DFT results

Calculations on PbAs₂O₆ [P-31m] with r²SCAN yield an average partial charge on lead by Bader partitioning of 1.57 e, an average partial charge on arsenic by Bader partitioning of 2.86 e and an average partial charge on oxygen by Bader partitioning of -1.22 e.
With r²SCAN, we obtain for Ir4PtAl5 [P4/mmm] an average partial charge on iridium by Bader partitioning of -2.34 e, an average partial charge on platinum by Bader partitioning of -1.92 e and an average partial charge on aluminum by Bader partitioning of 2.26 e.
Calculations on BaLaNi2P2 [P-3m1] with r²SCAN yield an average partial charge on barium by Bader partitioning of 1.23 e, an average partial charge on lanthanum by Bader partitioning of 1.58 e, an average partial charge on nickel by Bader partitioning of -0.23 e and an average partial charge on phosphorus by Bader partitioning of -1.18 e.
Calculations on PuCrCdO₆ [P-31c] with r²SCAN+U yield an average partial charge on cadmium by Bader partitioning of 1.45 e, an average partial charge on chromium by Bader partitioning of 1.90 e, an average partial charge on plutonium by Bader partitioning of 2.72 e and an average partial charge on oxygen by Bader partitioning of -1.01 e.
Calculations on AgRb₃Cs₄F₈ [C2/m] with r²SCAN yield an average partial charge on cesium by Bader partitioning of 0.89 e, an average partial charge on rubidium by Bader partitioning of 0.88 e, an average partial charge on silver by Bader partitioning of 0.74 e and an average partial charge on fluorine by Bader partitioning of -0.87 e.
Calculations on InZnAg₅ [P4/mmm] with r²SCAN yield an average partial charge on silver by Bader partitioning of -0.14 e, an average partial charge on zinc by Bader partitioning of 0.27 e and an average partial charge on indium by Bader partitioning of 0.43 e.
Calculations on Bi₄Cs₆O₉ [P-1] with r²SCAN yield an average partial charge on cesium by Bader partitioning of 0.83 e, an average partial charge on bismuth by Bader partitioning of 1.61 e and an average partial charge on oxygen by Bader partitioning of -1.27 e.
Calculations on CeP₂S₆ [P4₂/m] with r²SCAN+rVV10 yield an average partial charge on cerium by Bader partitioning of 1.98 e, an average partial charge on phosphorus by Bader partitioning of 1.39 e and an average partial charge on sulfur by Bader partitioning of -0.79 e.